Calculated properties

## yavapaiite-type BaGe(PO4)2 in C2/m, No. 12
r2SCAN+U results
density: 4.24 g/cm^3
formation energy ΔE_cp relative to the most competing phases: -39 meV/atom

## amorphous Ge8Te80Se12
r2SCAN+rVV10 results
remark: a learned potential made the glass
density: 5.482 g/cm^3
Young's modulus: 19.369 GPa
CN_avg: 2.323
average nearest-neighbor bond length: 2.729 Å
formation energy: 0.069 eV atom⁻¹

## hexagonal PrAuSn in P63mc, No. 186
r²SCAN results
density: 9.92 g/cm^3
formation energy ΔE_cp relative to the most competing phases: 14 meV/atom
DOS at the Fermi level: 0.15 per eV per atom

## tetragonal AgCuIrF6 in P42nm, No. 102
r²SCAN results
density: 6.55 g/cm^3

## trigonal Na4Mn2Sc3RhO10 in P-3m1, No. 164
r²SCAN results
density: 4.37 g/cm^3
formation energy ΔE_cp relative to the most competing phases: 79 meV/atom
cohesive energy (E_coh): 5.36 eV atom⁻¹
DOS at the Fermi level: 0.14 per eV per atom

## SrGePN3 in Pna21
r²SCAN results
density: 4.75 g/cm^3
formation energy ΔE_cp relative to the most competing phases: 100 meV/atom
cohesive energy (E_coh): 4.68 eV atom⁻¹

## hexagonal Sr5P3 in P63/mcm, No. 193
r2SCAN+rVV10 results
density: 3.73 g/cm^3

## Ba2ZrPbO6 in C2/m
r²SCAN results
density: 7.280 g/cm^3
mean nearest-neighbor separation: 2.235 Å
a-axis lattice constant: 10.38 Å
b lattice parameter: 5.995 Å
lattice constant c: 6.015 Å
interaxial angle β in the conventional cell: 125.4 °